DFT results

NaLiTl2Cl8 in I-4 by r²SCAN+rVV10 => number of 6s electrons per thallium atom in filled states 1.0, centroid of the occupied Tl 6s PDOS (E_VBM = 0) -5.71 eV, number of 6p electrons per thallium atom in filled states 1.3, number of 3p electrons per chlorine atom in filled states 5.5, centroid of the occupied Cl 3p PDOS (E_VBM = 0) -1.18 eV
Cs2Ni2PtSe4 in Fmmm by r²SCAN+rVV10 => number of 4p electrons per selenium atom in filled states 4.6, centroid of the occupied Se 4p PDOS (E_VBM = 0) -3.38 eV
Rb2Co2PdS4 in C2/m by DFT (r2SCAN) => number of 3p electrons per sulfur atom in filled states 4.7, centroid of the occupied S 3p PDOS (E_VBM = 0) -3.80 eV
MnFe₂Co₃Sn₆ in P2/m by DFT (r2SCAN) => number of 3d electrons per manganese atom in filled states 5.8, EF-referenced center of mass of the occupied Mn 3d partial DOS -2.68 eV, number of 3d electrons per iron atom in filled states 6.8, EF-referenced center of mass of the occupied Fe 3d partial DOS -2.91 eV, number of 3d electrons per cobalt atom in filled states 7.9, EF-referenced center of mass of the occupied Co 3d partial DOS -2.25 eV
Ag₂HgCl₂F₂ in C2/m by DFT (r2SCAN) => number of 4d electrons per silver atom in filled states 9.9, centroid of the occupied Ag 4d PDOS (E_VBM = 0) -1.30 eV, number of 5d electrons per mercury atom in filled states 9.9, centroid of the occupied Hg 5d PDOS (E_VBM = 0) -5.73 eV, number of 3p electrons per chlorine atom in filled states 5.6, centroid of the occupied Cl 3p PDOS (E_VBM = 0) -2.93 eV
MoMnNi₆ in P4/mmm by DFT (r2SCAN) => number of 4d electrons per molybdenum atom in filled states 5.4, EF-referenced center of mass of the occupied Mo 4d partial DOS -3.85 eV, number of 3d electrons per manganese atom in filled states 5.6, EF-referenced center of mass of the occupied Mn 3d partial DOS -2.98 eV, number of 3d electrons per nickel atom in filled states 8.8, EF-referenced center of mass of the occupied Ni 3d partial DOS -2.36 eV
TiAs2 in C2/m by DFT (r2SCAN) => number of 3d electrons per titanium atom in filled states 3.0, EF-referenced center of mass of the occupied Ti 3d partial DOS -2.29 eV, number of 4s electrons per arsenic atom in filled states 1.7, EF-referenced center of mass of the occupied As 4s partial DOS -11.29 eV, number of 4p electrons per arsenic atom in filled states 3.5, EF-referenced center of mass of the occupied As 4p partial DOS -3.76 eV
NaAlOS in Pmc2₁ by DFT (r2SCAN) => number of 3p electrons per aluminum atom in filled states 1.1, centroid of the occupied Al 3p PDOS (E_VBM = 0) -4.85 eV, number of 2p electrons per oxygen atom in filled states 5.3, centroid of the occupied O 2p PDOS (E_VBM = 0) -2.84 eV, number of 3p electrons per sulfur atom in filled states 5.0, centroid of the occupied S 3p PDOS (E_VBM = 0) -1.37 eV